Computed values

r2SCAN+rVV10 with HSE06 band edges gives the Nb3Te(111) (Pm-3n)/NiBr2(0001) (R-3m) contact (remark: this method failed a lab check: a barrier's change between two metals on one substrate) a barrier height Φ_Bn of 1.05 eV and a barrier height Φ_Bp of 2.23 eV.
r2SCAN+rVV10 with HSE06 band edges gives the Ga(001) (Cmce)/C(111) (Fd-3m) contact (remark: this method failed a lab check: a barrier's change between two metals on one substrate) a barrier height Φ_Bn of 3.86 eV.
r2SCAN+rVV10 with HSE06 band edges predicts that CuAu(101) on a GeO2(0001) (quartz type) substrate has a barrier height Φ_Bn of 0.550 eV.
r2SCAN+rVV10 with HSE06 band edges predicts that the Cu2SnTe3(010) (Imm2)/GeAsSe(001) (Pnna) contact (remark: this method failed a lab check: a barrier's change between two metals on one substrate) has a barrier height Φ_Bn of 0.674 eV and a barrier height Φ_Bp of 1.60 eV.
r2SCAN+rVV10 with HSE06 band edges predicts that Mo(110) on a rock salt-type NaCl(110) substrate has a barrier height Φ_Bn of 1.79 eV.
r2SCAN+rVV10 with HSE06 band edges gives Pbcn Mo2C(101) on R-3m BaSiF6(11-20) (remark: this method failed a lab check: a barrier's change between two metals on one substrate) a barrier height Φ_Bn of 3.64 eV and a barrier height Φ_Bp of 6.68 eV.
r2SCAN with hybrid band edges gives the interface between a-Hf0.8Zr0.2O2 and 1L-MoTe2 (remark: a learned potential made the glass; this method failed its lab check) a conduction band offset (insulator relative to the semiconductor) of 1.819 eV and a valence band offset (semiconductor relative to the insulator) of 2.875 eV.
r2SCAN+rVV10 with HSE06 band edges gives the Mn3Ga(112) (I4/mmm)/CaGa4O7(100) (C2/c) contact (remark: this method failed a lab check: a barrier's change between two metals on one substrate) a barrier height Φ_Bn of 0.195 eV and a barrier height Φ_Bp of 4.29 eV.